| compound | space group | method | result |
|---|---|---|---|
| Ge₃Hf₅ | P6₃/mcm | r²SCAN | unit cell volume 302.4 Å³; number of atoms in the cell 16 |
| HfO₄V | C2/m | HSE06 | cell volume (Z = 4) 310.6 Å³ |
| MgAlSi2Te6 | P312 | r²SCAN | unit cell volume 310.1 Å³; number of formula units Z 1 |
| Nb₂P₃Ta | Cm | PET-MAD-S 1.6 (machine-learned potential) | volume of the conventional unit cell (12 atoms) 190.7 Å³ |
| Al₃C₅Nb₃ | P6₃/mmc | PBEsol | unit cell volume (Z = 2) 243.2 Å³ |
| normal spinel Ga₂MgO₄ | - | PET-MAD-S 1.6+D3(BJ) (machine-learned potential) | cell volume V 575.7 Å³; number of atoms in the cell 56 |
| BaPbAu2Se4 | I222 | r2SCAN+rVV10 | unit cell volume 467.8 Å³; number of formula units Z 2; volume per atom 29.24 Å³ |
| Hf₄HgPt₄Zn₃ | P1̄ | PBEsol | volume of the conventional unit cell 206.2 Å³; number of formula units Z 1 |
| S₅Se₃Sn₂Zr₂ | P3m1 | PET-OMat-S+D3(BJ) (machine-learned potential) | unit cell volume 280.3 Å³; number of formula units Z 1 |
| Se | R3̄ | LDA | unit cell volume (hexagonal axes, 18 atoms) 445.1 Å³; volume per atom 24.73 Å³ |
| F₆KMg₂Rb | Fm3̄m | PBEsol | unit cell volume 522.8 Å³; number of formula units Z 4; volume per atom 13.07 Å³ |
| CdHgMgS₃ | Imm2 | PET-OMat-S (machine-learned potential) | unit cell volume 304.1 Å³; number of atoms in the cell 12 |
| Co₂Mo₂O₁₃Te₂ | P1 | r2SCAN+U+rVV10 | unit cell volume (Z = 1) 296.0 Å³ |
| C₂IrPtSr₂ | Pmmm | HISS | cell volume 118.6 Å³; number of atoms in the cell 6 |
| Cr₃Rb₃S₅Te | Cm | PET-OMat-S (machine-learned potential) | cell volume V (Z = 2) 563.0 Å³; volume per atom 23.46 Å³ |
| Co₂Hf₂N₅Nb | P2₁/m | r²SCAN | volume of the conventional unit cell (Z = 4) 432.8 Å³; volume per atom 10.82 Å³ |